Calculated properties

At the DFT (r2SCAN) level, Ca₃Sr₂Si₇ (P6̄2m) shows a field gradient Vzz (Sr) of -2.85 ×10²¹ V/m², a field gradient's asymmetry (Sr) of 0.00, a quadrupole coupling size (Sr) of 21.0 MHz, a highest NQR line (Sr) of 3.50 MHz, a field gradient Vzz (Ca) of -0.45 ×10²¹ V/m² and a field gradient's asymmetry (Ca) of 0.70.
At the DFT (r2SCAN) level, MgK₂Si₄O₁₀ (P1̄) shows a field gradient Vzz (Mg) of -1.73 ×10²¹ V/m², a field gradient's asymmetry (Mg) of 0.22, a quadrupole coupling size (Mg) of 8.35 MHz and a highest NQR line (Mg) of 2.48 MHz.
At the DFT (r2SCAN) level, AgMg₂Ca₈ (C2/m) shows a field gradient Vzz (Mg) of -0.56 ×10²¹ V/m², a field gradient's asymmetry (Mg) of 0.28, a quadrupole coupling size (Mg) of 2.68 MHz, a highest NQR line (Mg) of 0.792 MHz, a field gradient Vzz (Ag) of 5.03 ×10²¹ V/m² and a field gradient's asymmetry (Ag) of 0.69.
According to r2SCAN+rVV10, MoH₅C₉O₃F₃ (P1) has a field gradient Vzz (Mo) of -4.23 ×10²¹ V/m², a field gradient's asymmetry (Mo) of 0.97, a quadrupole coupling size (Mo) of 2.25 MHz and a highest NQR line (Mo) of 0.598 MHz.
According to DFT (r2SCAN), SrNi6In6 (Immm) has a field gradient Vzz (Sr) of -2.10 ×10²¹ V/m², a field gradient's asymmetry (Sr) of 0.28, a quadrupole coupling size (Sr) of 15.5 MHz and a highest NQR line (Sr) of 2.57 MHz.
According to r2SCAN+rVV10, BiAlBa₂Sb (Pmmn) has a field gradient Vzz (Ba) of -1.36 ×10²¹ V/m², a field gradient's asymmetry (Ba) of 0.03, a quadrupole coupling size (Ba) of 7.76 MHz, a highest NQR line (Ba) of 3.88 MHz, a field gradient Vzz (Al) of -2.23 ×10²¹ V/m² and a field gradient's asymmetry (Al) of 0.70.
According to r2SCAN+U+rVV10, Cr3SeI4Cl3 (P3m1) has a field gradient Vzz (Cl) of -13.3 ×10²¹ V/m², a field gradient's asymmetry (Cl) of 0.25, a quadrupole coupling size (Cl) of 26.2 MHz and a highest NQR line (Cl) of 13.2 MHz.
At the DFT (r2SCAN) level, SrTiP₂O₈ (C2/m) shows a field gradient Vzz (Sr) of -6.32 ×10²¹ V/m², a field gradient's asymmetry (Sr) of 0.46, a quadrupole coupling size (Sr) of 46.6 MHz, a highest NQR line (Sr) of 7.64 MHz, a field gradient Vzz (Ti) of -4.92 ×10²¹ V/m² and a field gradient's asymmetry (Ti) of 0.06.
According to r2SCAN+rVV10, NiCeRbSe₃ (Cmcm) has a field gradient Vzz (Rb) of -1.45 ×10²¹ V/m², a field gradient's asymmetry (Rb) of 0.99, a quadrupole coupling size (Rb) of 4.69 MHz, a highest NQR line (Rb) of 2.70 MHz, a field gradient Vzz (Ni) of 15.7 ×10²¹ V/m² and a field gradient's asymmetry (Ni) of 0.67.
According to DFT (r2SCAN), In2HfTeO8 (Cmmm) has a field gradient Vzz (In) of 7.87 ×10²¹ V/m², a field gradient's asymmetry (In) of 0.56, a quadrupole coupling size (In) of 147 MHz, a highest NQR line (In) of 23.8 MHz, a field gradient Vzz (Hf) of 50.6 ×10²¹ V/m² and a field gradient's asymmetry (Hf) of 0.78.
According to DFT (r2SCAN), Mg4RhAg3 (P4/mmm) has a field gradient Vzz (Rh) of 2.59 ×10²¹ V/m² and a field gradient's asymmetry (Rh) of 0.00.
At the DFT (r2SCAN) level, Rb2KYF6 (P21/c) shows a field gradient Vzz (Rb) of -2.59 ×10²¹ V/m², a field gradient's asymmetry (Rb) of 0.31, a quadrupole coupling size (Rb) of 8.36 MHz, a highest NQR line (Rb) of 4.25 MHz, a field gradient Vzz (K) of -0.61 ×10²¹ V/m² and a field gradient's asymmetry (K) of 0.56.
According to DFT (r2SCAN), Zn₆NbTi₂ (P6/mmm) has a field gradient Vzz (Ti) of -7.63 ×10²¹ V/m², a field gradient's asymmetry (Ti) of 0.04, a quadrupole coupling size (Ti) of 45.6 MHz, a highest NQR line (Ti) of 9.76 MHz, a field gradient Vzz (Nb) of -18.8 ×10²¹ V/m² and a field gradient's asymmetry (Nb) of 0.00.
According to DFT (r2SCAN), Cr₄MgS₈ (R3̄m) has a field gradient Vzz (Mg) of -0.23 ×10²¹ V/m², a field gradient's asymmetry (Mg) of 0.00, a quadrupole coupling size (Mg) of 1.09 MHz and a highest NQR line (Mg) of 0.328 MHz.
According to DFT (r2SCAN), Ti2TaAlC2 (P63/mmc) has a field gradient Vzz (Ti) of 2.25 ×10²¹ V/m², a field gradient's asymmetry (Ti) of 0.00, a quadrupole coupling size (Ti) of 13.5 MHz, a highest NQR line (Ti) of 2.88 MHz, a field gradient Vzz (Ta) of -5.60 ×10²¹ V/m² and a field gradient's asymmetry (Ta) of 0.00.
At the r2SCAN+U level, RbSrUBr6 (P-31c) shows a field gradient Vzz (Rb) of 0.24 ×10²¹ V/m², a field gradient's asymmetry (Rb) of 0.00, a quadrupole coupling size (Rb) of 0.766 MHz, a highest NQR line (Rb) of 0.383 MHz, a field gradient Vzz (Sr) of 1.02 ×10²¹ V/m² and a field gradient's asymmetry (Sr) of 0.00.